crystal & symmetry & method & mean E$_{vac}$ for a set of vacancies [eV] \\
\hline
Ho3Cu3AlSi2 & Pnma & r2SCAN & 1.73 \\
CsCl-type FeCo & - & r2SCAN+rVV10 & 2.11 \\
Y3Zn4Si4 & Immm & r2SCAN & 0.91 \\
Fe$_4$CoAl$_5$ intermetallic & P4/mmm, #123 & r2SCAN & 1.78 \\
Hf$_6$Fe$_5$Ir intermetallic & Cmmm, #65 & r2SCAN & 1.76 \\